First-principles data

O2 Sn3 Sr9 (space group P-3m1) was studied in DFT (r2SCAN), where its mean atoms-in-molecules (AIM) charge on Sr equals 1.28 e, its mean atoms-in-molecules (AIM) charge on Sn equals -2.51 e and its mean atoms-in-molecules (AIM) charge on O equals -1.56 e.
Within r²SCAN+rVV10 shifted to the HSE06 gap, Br2 Mn1 N2 (space group C2/m) is found to have a RI (long-wavelength limit) of 1.74, an ion-clamped dielectric constant of 3.02, a RI at 589 nm of 1.77, a Δn(λ → ∞) of 0.083, a double refraction for 589 nm light of 0.087 and a reciprocal dispersive power of 37.
Within DFT (r2SCAN), the (10-10) surface of Sr1 Zn5 (space group P6/mmm) (outermost layer SrZn, subsurface Zn) is found to have a WF of 2.68 eV.
HfZr2S2Se4 (space group P3m1) (+0.75% biaxial strain in the (0001) plane) was studied in HSE06+D3(BJ), where its calculated electronic band gap equals 0.91 eV.
Ni5 Rh6 Zn1 (space group Immm) was studied in DFT (r2SCAN), where its net magnetic moment μ equals 0.80 μ_B/atom.
Within DFT (r2SCAN), In5 Mg1 Rh1 (space group P4/mmm) is found to have a hyperbolic bandwidth of 0.00 eV and a mean imaginary part of the interband dielectric function from 800 to 2500 nm of 56.
Within DFT (r2SCAN), SrTa4O11 (space group P6322) is found to have a mean atoms-in-molecules (AIM) charge on Sr of 1.67 e, a mean atoms-in-molecules (AIM) charge on Ta of 3.06 e and a mean atoms-in-molecules (AIM) charge on O of -1.27 e.
Within DFT (r2SCAN), O4 Pa1 V1 (space group Cmmm) is found to have an electron m* (∥ c) of 2.0 m_e, a m_e* along a of 5.0 m_e and an electron effective mass m_e* along the b direction of 5.7 m_e.
Within hybrid DFT (HSE06), Ba1 S3 Ti1 (space group R-3c) is found to have a maximum zone-centre vibrational frequency of the computational cell of 431.6 cm-1.
Within r²SCAN with HSE06 band edges, Al_Hf in Hf1 O4 Ti1 (space group P2/c) (remark: further charges may be stable) is found to have an emission bandwidth at 300 K for electron capture by a center of charge 0 of 0.69 eV.
Al4 C7 Hf4 K1 (space group P-3m1) was studied in DFT (r2SCAN), where its density ρ equals 7.62 g/cm^3, its cohesive energy per atom equals 6.46 eV/atom and its N(E_F) equals 0.053 per eV per atom.
Ti5FeSb3 (space group P63/mcm) was studied in DFT (r2SCAN), where its single-crystal elastic constant C11 equals 198 GPa, its single-crystal elastic constant C12 equals 119 GPa, its single-crystal elastic constant C13 equals 54.6 GPa, its single-crystal elastic constant C33 equals 241 GPa and its single-crystal elastic constant C44 equals 62.3 GPa.
RbRuTeO6 (space group P312) was studied in DFT (r2SCAN), where its m* of holes parallel to the (001) plane equals 8.3 m_e.
Within DFT-PBEsol, Ir1 O1 Pb6 (space group P-31m) is found to have a V/N of 25.8 A^3/atom.
Ag4 Ga3 Mg1 (space group C2/m) was studied in DFT (r2SCAN), where its avg. Bader vol. (Mg) equals 6.1 Å^3, its avg. Bader vol. (Ag) equals 19.7 Å^3 and its avg. Bader vol. (Ga) equals 17.6 Å^3.
Within DFT (r2SCAN), B1 F4 Ga1 (space group I-42m) is found to have a m* of holes parallel to the (001) plane of 4.4 m_e and a c-axis hole effective mass of 2.1 m_e.
Within DFT (r2SCAN), Mg1 S2 Zn1 (space group Cm) is found to have a single-crystal elastic constant C44 of 32.5 GPa, a single-crystal elastic constant C55 of 28.7 GPa, a single-crystal elastic constant C66 of 19.3 GPa, a single-crystal elastic constant C15 of 3.7 GPa, a single-crystal elastic constant C25 of 9.1 GPa and a single-crystal elastic constant C35 of -12.3 GPa.
Mo1 S4 W1 (space group P-6m2) (ε_[11-20] = -1%, uniaxial) was studied in rev-vdW-DF2, where its softest optical mode frequency at q = 0 (negative if unstable) equals 28.73 cm-1.
CaZr4N5 (space group Immm) was studied in DFT (r2SCAN), where its worst-axis ρ_0λ equals 18.7 ×10⁻¹⁶ Ω m².
Within EAM (force field), Ni4 Ta1 (space group I4/m) is found to have a V/N of 11.7 A^3/atom.
Cu1 Ga1 S2 (space group Pmn21) was studied in DFT (r2SCAN), where its average self-force constant of Cu equals 68 N/m, its average self-force constant of Ga equals 162 N/m and its average self-force constant of S equals 158 N/m.
Cu4Ge3SiO12 (space group Pmm2) was studied in hybrid DFT (HSE06), where its largest unsigned sphere-projected magnetic moment among copper sites equals 0.77 Bohr magnetons.
Ti2PdNi3Al2 (space group P-4m2) (+1.5% shear strain between [001] and [100]) was studied in DFT (r2SCAN) (remark: without LO-TO splitting), where its highest phonon wavenumber at q = 0 (without LO–TO splitting) equals 351 cm-1.
Fe1 Ge1 Mn1 (space group Pmmn) was studied in DFT (r2SCAN), where its DOS within ~0.2 eV of E_F equals 0.448 states/eV per atom, its spin polarization near E_F equals -36.62 %, its maximum local spin moment equals 3.362 Bohr magnetons and its orbital magnetic moment of the most magnetic element equals 0.018 Bohr magnetons.
Na5 O6 U1 (space group C2/m) was studied in DFT (r2SCAN), where its energy above the hull (EAH) equals 43 meV per atom, its cohesive energy per atom equals 4.59 eV/atom, its density ρ equals 4.78 g/cm^3 and its heat of formation with spin-orbit effects included equals -2.307 eV/atom.
Within r²SCAN+U+rVV10, BaCuB2O5 (space group C2) is found to have a bulk modulus K of 65 GPa.
Within DFT (r2SCAN), K1 O2 (space group P21/c) is found to have a B/G of 2.05, a v_l of 4.34 km/s, a S-wave velocity V_S of 2.36 km/s, a mean acoustic wave velocity of 2.63 km/s, a θ_D of 306 K and a κ_ph,min of 0.77 W/mK. In the lab, K1 O2 (I4/mmm) shows a Debye temperature of 208 K.
F2 O4 V3 (space group P-1) was studied in r²SCAN+U shifted to the HSE06 gap, where its RI at 589 nm (vibration direction 29° from a) equals 2.57, its n (λ = 589 nm, E at 33° to b) equals 3.17 and its 589 nm refractive index for polarization 22° off the c-axis equals 3.19.
C6H8Cl2N2O2Zn (space group Pc) was studied in r²SCAN+rVV10, where its minimum H–C interatomic distance equals 1.08 angstrom, its minimum C–O interatomic distance equals 1.25 angstrom, its minimum N–C interatomic distance equals 1.33 angstrom, its minimum Zn–O interatomic distance equals 1.98 angstrom and its minimum Zn–Cl interatomic distance equals 2.22 angstrom.
Within DFT (r2SCAN), Ce1 Pb7 Y2 (space group Cmmm) is found to have an orbital-resolved DOS at E_F for Ce 5d (eV⁻¹ per Ce atom) of 0.36, an orbital-resolved DOS at E_F for Ce 4f (eV⁻¹ per Ce atom) of 0.89, an orbital-resolved DOS at E_F for Y 4d (eV⁻¹ per Y atom) of 0.60, an orbital-resolved DOS at E_F for Pb 6s (eV⁻¹ per Pb atom) of 0.054 and an orbital-resolved DOS at E_F for Pb 6p (eV⁻¹ per Pb atom) of 0.37.
Br1 Gd1 I1 (space group R3m) was studied in r²SCAN+rVV10 fit to orders, where its Weiss constant from a fit to ordered spin states equals 718 K, its T_C^MFA (total-energy mapping) equals 718 K and its D_sw (energy-mapping method) equals 33 meV Å².
Au2 Ba1 P2 Sr1 (space group P-3m1) was studied in DFT (r2SCAN), where its bulk modulus K equals 67 GPa.